Simulation summary

Q: What does r2SCAN meta-GGA give for orthorhombic SrYCuS₃ [#63]?
A: The convex hull distance ΔE_hull is 0.0 meV atom⁻¹, the cohesive energy (E_coh) is 5.07 eV atom⁻¹ and the density is 4.27 g/cm3.

Q: What does r²SCAN+rVV10 give for rhombohedral Ba₃MgUS₆ [#167]?
A: The convex hull distance ΔE_hull is 0.0 meV atom⁻¹, the cohesive energy (E_coh) is 5.20 eV atom⁻¹, the density is 5.01 g/cm3 and the formation energy per atom including spin-orbit coupling is -2.190 eV atom⁻¹.

Q: What does r2SCAN meta-GGA give for Mg2ScPN4 [Pmn21]?
A: The convex hull distance ΔE_hull is 92 meV atom⁻¹, the cohesive energy (E_coh) is 5.05 eV atom⁻¹ and the density is 3.20 g/cm3.

Task: estimate the r²SCAN+rVV10 result for monoclinic AgB₂AsO₆ [#15].
Answer: convex hull distance ΔE_hull 105 meV atom⁻¹, cohesive energy (E_coh) 5.31 eV atom⁻¹ and density 4.28 g/cm3

Task: estimate the r²SCAN+rVV10 result for monoclinic CeMgCl₆ [#12].
Answer: convex hull distance ΔE_hull 53 meV atom⁻¹, cohesive energy (E_coh) 3.97 eV atom⁻¹ and density 2.96 g/cm3

Q: What does r²SCAN+U give for tetragonal SrV₄O₉ [#85]?
A: The convex hull distance ΔE_hull is 17 meV atom⁻¹ and the density is 3.89 g/cm3.

Task: estimate the r²SCAN+rVV10 result for triclinic Pm₆CoCl₁₀ [#2] (remark: 4f levels left out).
Answer: convex hull distance ΔE_hull 0.0 meV atom⁻¹, density 4.37 g/cm3 and net magnetic moment excluding 4f moments 0.00 μB per formula unit

Q: What does r2SCAN meta-GGA give for cubic NpFe₄P₁₂ [#204]?
A: The convex hull distance ΔE_hull is 0.0 meV atom⁻¹, the cohesive energy (E_coh) is 4.31 eV atom⁻¹, the density is 5.95 g/cm3 and the formation energy per atom including spin-orbit coupling is -0.562 eV atom⁻¹.

Q: What does r²SCAN+rVV10 give for cubic Cs₂ReBr₆ [#225]?
A: The convex hull distance ΔE_hull is 0.0 meV atom⁻¹, the cohesive energy (E_coh) is 3.33 eV atom⁻¹, the density is 5.14 g/cm3 and the formation energy per atom including spin-orbit coupling is -1.267 eV atom⁻¹.

Task: estimate the r²SCAN+rVV10 result for monoclinic K₃IrCl₇ [#8].
Answer: convex hull distance ΔE_hull 85 meV atom⁻¹, cohesive energy (E_coh) 3.32 eV atom⁻¹, density 3.03 g/cm3, formation energy per atom including spin-orbit coupling -1.556 eV atom⁻¹ and atomization energy per atom with SOC 3.24 eV atom⁻¹

Q: What does r²SCAN+rVV10 give for triclinic BaAu₂GeSeS₃ [#1]?
A: The convex hull distance ΔE_hull is 32 meV atom⁻¹, the cohesive energy (E_coh) is 4.06 eV atom⁻¹, the density is 6.37 g/cm3 and the formation energy per atom including spin-orbit coupling is -0.823 eV atom⁻¹.

Q: What does r2SCAN meta-GGA give for PbZrO3 [Cm]?
A: The convex hull distance ΔE_hull is 38 meV atom⁻¹, the cohesive energy (E_coh) is 6.11 eV atom⁻¹, the density is 7.89 g/cm3 and the formation energy per atom including spin-orbit coupling is -2.645 eV atom⁻¹.
Measurements on PbZrO3 (Pbam) find a density of 8.3 g/cm³.

Q: What does r²SCAN+rVV10 give for triclinic C₂₂H₁₈N₄O₂ [#2]?
A: The convex hull distance ΔE_hull is 214 meV atom⁻¹, the cohesive energy (E_coh) is 5.21 eV atom⁻¹ and the density is 1.46 g/cm3.

Task: estimate the r2SCAN meta-GGA result for monoclinic Ca₅CdO₆ [#12].
Answer: convex hull distance ΔE_hull 0.0 meV atom⁻¹, cohesive energy (E_coh) 5.28 eV atom⁻¹ and density 4.16 g/cm3

Q: What does r²SCAN+rVV10 give for monoclinic Fr₂CeAg₂Te₄ [#12]?
A: The convex hull distance ΔE_hull is 0.0 meV atom⁻¹, the density is 6.70 g/cm3 and the formation energy per atom including spin-orbit coupling is -1.026 eV atom⁻¹.

Q: What does r2SCAN meta-GGA give for γ-MnSe?
A: The convex hull distance ΔE_hull is 0.0 meV atom⁻¹, the cohesive energy (E_coh) is 3.82 eV atom⁻¹ and the density is 4.44 g/cm3.
In the lab, MnSe (Fm-3m) shows a cohesive energy of 680 kJ/mol (heats of formation) and a density of 5.55 g/cm³ (288 K).

Task: estimate the r²SCAN+U result for CuFe5O8 [F-43m].
Answer: convex hull distance ΔE_hull 56 meV atom⁻¹ and density 5.21 g/cm3

Task: estimate the r²SCAN+rVV10 result for caoxite (CaC₂O₄·3H₂O).
Answer: convex hull distance ΔE_hull 28 meV atom⁻¹, cohesive energy (E_coh) 4.71 eV atom⁻¹ and density 1.96 g/cm3

Q: What does r²SCAN+rVV10 give for NaTl2SbS4 [Pmn21]?
A: The convex hull distance ΔE_hull is 64 meV atom⁻¹, the cohesive energy (E_coh) is 3.13 eV atom⁻¹, the density is 4.72 g/cm3 and the formation energy per atom including spin-orbit coupling is -0.471 eV atom⁻¹.

Q: What does r2SCAN meta-GGA give for orthorhombic LiH₂PO₃ [#33]?
A: The convex hull distance ΔE_hull is 2 meV atom⁻¹, the cohesive energy (E_coh) is 4.36 eV atom⁻¹ and the density is 2.03 g/cm3.
Experimentally, it has a density of 2.02 g/cm³ (single crystal).

Task: estimate the r²SCAN+rVV10 result for triclinic C₂₀H₁₇NO₈S₂ [#1].
Answer: convex hull distance ΔE_hull 325 meV atom⁻¹, cohesive energy (E_coh) 4.97 eV atom⁻¹ and density 1.55 g/cm3

Task: estimate the r²SCAN+rVV10 result for monoclinic C₁₀H₁₂N₆O₂ [#14].
Answer: convex hull distance ΔE_hull 233 meV atom⁻¹, cohesive energy (E_coh) 4.79 eV atom⁻¹ and density 1.55 g/cm3

Q: What does r²SCAN+U+rVV10 give for tetragonal CsK₂FeCl₅ [#140]?
A: The convex hull distance ΔE_hull is 21 meV atom⁻¹ and the density is 2.85 g/cm3.

Task: estimate the r2SCAN meta-GGA result for hexagonal Be₃Al₂Si₆O₁₈ [#192].
Answer: convex hull distance ΔE_hull 0.0 meV atom⁻¹, cohesive energy (E_coh) 6.44 eV atom⁻¹ and density 2.63 g/cm3
In experiments on it, the density is 2.69 g/cm³ (beryl, heliodor).

Q: What does r²SCAN+rVV10 give for monoclinic CdC₄N₂H₄Cl₂ [#12]?
A: The convex hull distance ΔE_hull is 196 meV atom⁻¹, the cohesive energy (E_coh) is 4.47 eV atom⁻¹ and the density is 2.67 g/cm3.

Task: estimate the r2SCAN meta-GGA result for tetragonal K₄AuO₄ [#87].
Answer: convex hull distance ΔE_hull 57 meV atom⁻¹, cohesive energy (E_coh) 3.13 eV atom⁻¹, density 4.19 g/cm3 and formation energy per atom including spin-orbit coupling -1.127 eV atom⁻¹

Task: estimate the r²SCAN+rVV10 result for trigonal CeSnCl₆ [#163].
Answer: convex hull distance ΔE_hull 115 meV atom⁻¹, cohesive energy (E_coh) 3.82 eV atom⁻¹, density 3.38 g/cm3 and formation energy per atom including spin-orbit coupling -1.860 eV atom⁻¹

Q: What does r²SCAN+U give for rhombohedral CsV(SO₄)₂ [#148]?
A: The convex hull distance ΔE_hull is 0.0 meV atom⁻¹ and the density is 3.42 g/cm3.

Q: What does r²SCAN+rVV10 give for C6H16N6O10Zn [C2/c]?
A: The convex hull distance ΔE_hull is 47 meV atom⁻¹, the cohesive energy (E_coh) is 4.46 eV atom⁻¹ and the density is 1.92 g/cm3.

Q: What does r²SCAN+rVV10 give for triclinic C₂₂H₂₂Ag₂N₈O₆S₂ [#2]?
A: The convex hull distance ΔE_hull is 224 meV atom⁻¹, the cohesive energy (E_coh) is 4.87 eV atom⁻¹ and the density is 2.07 g/cm3.

Task: estimate the r2SCAN meta-GGA result for trigonal CsRh(SeO₄)₂ [#147].
Answer: convex hull distance ΔE_hull 0.0 meV atom⁻¹, cohesive energy (E_coh) 3.80 eV atom⁻¹ and density 4.43 g/cm3

Task: estimate the r²SCAN+U result for Be2FeF6 [C2/c].
Answer: convex hull distance ΔE_hull 26 meV atom⁻¹ and density 3.00 g/cm3